Simulation summary

When Sc2C (P63/mmc) is calculated with PBEsol, the out-of-plane (c-axis) ρλ product is 134.5 10⁻¹⁶ Ω m² and the energy relative to the R-3m phase is 47.05 meV/atom.
We ran r2SCAN on tetragonal Fe3B (I-4) and found that its elastic stiffness constant C11 is 276 GPa, its elastic stiffness constant C12 is 178 GPa, its elastic stiffness constant C13 is 113 GPa, its elastic stiffness constant C33 is 352 GPa, its elastic stiffness constant C44 is 102 GPa and its elastic stiffness constant C66 is 136 GPa.
When orthorhombic Ti3ZnO (Cmcm) is calculated with r2SCAN, the size of the O NMR quadrupolar coupling CQ is 0.625 MHz and the O NQR frequency ν_NQR (highest line) is 0.183 MHz.
When monoclinic CeTi7O16 (Cm) is calculated with r2SCAN, the magnetization M is 0.00 Bohr magnetons per atom.
When orthorhombic Fe5Ir6Ga (Cmmm) is calculated with r2SCAN, the enthalpy of formation is -0.25 eV/atom.
When tetragonal cadmium diarsenide (P41212) is calculated with r2SCAN+rVV10, the As–As nearest-neighbor distance is 2.40 angstrom and the dNN(Cd–As) is 2.62 angstrom.
When triclinic C10H16N2O9S3 (P-1) is calculated with r2SCAN+rVV10, the average volume of carbon atoms by Bader partitioning is 7.8 Å³, the average volume of hydrogen atoms by Bader partitioning is 5.7 Å³, the average volume of oxygen atoms by Bader partitioning is 17.3 Å³, the average volume of nitrogen atoms by Bader partitioning is 11.1 Å³ and the average volume of sulfur atoms by Bader partitioning is 6.7 Å³.
We ran HSE06 on H in an interstitial position in rhombohedral CdAlAsSe (R3m) and found that its ε(+1/-1) − Ev is 1.41 eV and its Ec − ε(+1/-1) is 0.60 eV.
We ran r2SCAN on orthorhombic La2Al3Sn3 (Pmmm) and found that its enthalpy of formation is -0.42 eV/atom.
We ran r2SCAN on cubic Sr4Be3Si20 (Pm-3n) and found that its ρ_calc is 2.96 g/cm3, its ΔE vs. competing phases is 41 meV/atom, its cohesive energy is 4.31 eV/atom and its DOS at EF is 0.15 per eV per atom.
When rhombohedral CrMoGe2O4 (R-3m) (1/1 superlattice) is calculated with PBEsol (remark: doubtful: the average over energy may be far from the value at the Fermi level itself, and can even change the other way), the N(E) within ~0.4 eV of EF is 0.383 states/eV per atom and the spin polarization near EF is 36.71 %.
We ran r2SCAN+rVV10 on monoclinic C11H11NO4 (P21) and found that its m*h,b is 7.8 m₀, its hole effective mass at 5 degrees from the crystallographic a direction is 8.1 m₀ and its effective hole mass along a direction tilted 5° from the normal to the a–b plane is 21 m₀.
When tetragonal AuGaS2 (I-42d) is calculated with r2SCAN, the enthalpy of formation is -0.46 eV/atom.
We ran DD-RSH-CAM on W in an interstitial position in bixbyite scandium sesquioxide (remark: further charges may be stable) and found that its ε(+3/+2) − Ev is 3.89 eV, its Ec − ε(+3/+2) is 3.40 eV, its ε(+2/+1) − Ev is 4.14 eV, its Ec − ε(+2/+1) is 3.15 eV, its ε(+1/0) − Ev is 5.32 eV and its Ec − ε(+1/0) is 1.96 eV.
We ran r2SCAN+rVV10 on Fm-3m ZrN(100) on Pm-3m LaZn(100) and found that its interfacial work of separation is 2.06 J/m², its shortest nearest-neighbor distance across the interface is 2.05 angstrom and its ΔΦ (film relative to the substrate) is -1.85 eV.
We ran r2SCAN with HSE06 band edges on a N vacancy in monoclinic Mg3ZrTi2N6 (C2/m) (8j, frac. coords. 0.25 0.17 0.27) (remark: further charges may be stable; By its imaginary polar vibration the perfect crystal would distort at 0 K, and these numbers are for the undistorted form) and found that its unpaired-spin count for q = +3 is 0.00, its unpaired-spin count for q = +2 is 1 and its unpaired-spin count for q = +1 is 0.00.
We ran r2SCAN+rVV10 on cubic ZnGa2O4(100)/hexagonal WN(10-12) (remark: carriers leaked into the film; this method missed its lab check) and found that its static relative permittivity of the film normal to the interface is 10.5.
When orthorhombic SrNi10P6 (Pnma) is calculated with r2SCAN, the reflectance at 450 nm is 47 %, the reflectance at 550 nm is 54 %, the reflectance at 633 nm is 57 % and the reflectance at 650 nm is 58 %.
We ran r2SCAN on CaAu3Sn (P4/nmm) and found that its average Bader charge of Ca is 1.49 e, its average Bader charge of Au is -0.58 e and its average Bader charge of Sn is 0.25 e.
We ran r2SCAN shifted to the HSE06 gap on KGa(SO4)2 (C2/m) and found that its photon energy hν at the 1 per micron onset of direct absorption is 7.56 eV, its calculated absorption onset relative to the band gap is 0.78 eV, its photon energy hν at the 10 per micron onset of direct absorption is 7.80 eV, its optical absorption coefficient for vertical transitions at a wavelength of 589 nm is 0.00 per μm and its limiting efficiency of a 0.5-micrometre-thick solar cell based on the direct absorption spectrum is 0.0 %.
As measured, CuAlTe2 (I-42d) has a refractive index of 3.3 (chalcopyrite). We ran r2SCAN on CuAlTe2 (I-42d) and found that its n (E ⊥ c) is 2.937 and its refractive index for polarisation parallel to the c-axis is 2.924.
We ran r2SCAN on cubic Pt2ZrSn (Fm-3m) and found that its enthalpy of formation is -0.81 eV/atom.
We ran r2SCAN on hexagonal yttrium(III) fluoride (P63/m) and found that its single-axis rms displacement u_rms (Y, 0 K) is 0.035 angstrom and its single-axis rms displacement u_rms (F, 0 K) is 0.058 angstrom.
When a-Ag11Ge20S22Se47 is calculated with r2SCAN+rVV10 (remark: a learned potential made the glass; this method failed its lab check; its conductivities tend to be low), the harmonic Allen-Feldman heat conductivity at 300 K is 0.160 W m-1 K-1 and the heat diffusivity at 300 K is 0.111 mm²/s.
We ran r2SCAN on tetragonal CoNi4Cu (P4/mmm) and found that its elastic shear modulus is 89.6 GPa, its E is 236 GPa, its ν is 0.31, its ρ_calc is 9.28 g/cm3, its bulk modulus B is 211 GPa and its universal anisotropy is 1.7.
When hexagonal ZrTiGe (P-62m) is calculated with vdW-DF2, the N(E) within ~0.2 eV of EF is 0.745 states/eV per atom.
We ran r2SCAN+rVV10 on hexagonal ruthenium tribromide (P63/mcm) and found that its Ru 4d orbital occupancy per atom is 6.9, its centre of gravity of the occupied Ru 4d states with respect to the Fermi energy is -2.42 eV, its Br 4p orbital occupancy per atom is 5.2 and its centre of gravity of the occupied Br 4p states with respect to the Fermi energy is -3.29 eV.
We ran r2SCAN on rhombohedral Li4Y3BiSe8 (R-3m) and found that its average Bader charge of Li is 0.91 e, its average Bader charge of Y is 1.97 e, its average Bader charge of Bi is 1.20 e and its average Bader charge of Se is -1.34 e.
We ran LDA on In3AlN3As (Pm) and found that its N(E) within ~0.4 eV of EF is 0.150 states/eV per atom.
When a-Al0.56P0.24Si0.13La0.07O1.805 is calculated with r2SCAN+rVV10 (remark: a learned potential made the glass), the vibrational specific heat (harmonic, T = 100 K) is 0.236 kJ/(kg K), the vibrational specific heat (harmonic, T = 150 K) is 0.376 kJ/(kg K), the vibrational specific heat (harmonic, T = 200 K) is 0.496 kJ/(kg K), the vibrational specific heat (harmonic, T = 250 K) is 0.596 kJ/(kg K), the vibrational specific heat (harmonic, T = 300 K) is 0.677 kJ/(kg K) and the vibrational specific heat (harmonic, T = 400 K) is 0.795 kJ/(kg K).
We ran r2SCAN+rVV10 on rhombohedral Cs4Ce3PuSe8 (R-3m) and found that its on-site magnetic moment m_Pu is 4.84 μB.
When Rh3B (Cmcm) is calculated with r2SCAN + spin-orbit coupling, the spin magnetization μ₀M is 0.33 T.